compound, space group, system, functional, remark, highest phonon wavenumber at q = 0 (without LO–TO splitting) [cm^-1]
Ge3 Li2 Ni1 O8, P4332, -, r2SCAN+U, without LO-TO splitting, 704
Br4 K2 Na1 Rb1, P2/m, constrained to the RbK2NaI4 lattice, DFT-r2SCAN, without LO-TO splitting, 113
HfNb2Al, P4/mmm, -, DFT-PBEsol, without LO-TO splitting, 305
Ba1 O8 Se2 Zn1, R-3, -, DFT-r2SCAN, without LO-TO splitting, 888
PZT 60/40, R3m, -, DFT-r2SCAN, has imaginary modes; without LO-TO splitting, 820
LiNiPO4, Pnma, -, revPBE, without LO-TO splitting, 1059
In1 La5 S8, I-4, -, DFT-r2SCAN, without LO-TO splitting, 278
Ge1 Te4 Y2, C2/m, -, r2SCAN+rVV10, without LO-TO splitting, 186
Hg1 S4 Te2 Zn5, R3, [11-20]–[0001] shear strain: +4.5%, DFT-PBEsol, without LO-TO splitting, 317
B2 N1 P1, Pmn21, -, DFT (LDA), without LO-TO splitting, 1014
Cs1 F4 O2 Os1 Rb1, Cm, (001) plane strained biaxially by -1.5%, DFT-r2SCAN, without LO-TO splitting, 953
TlSn2Br5, I4/mcm, -, r2SCAN+rVV10, without LO-TO splitting, 175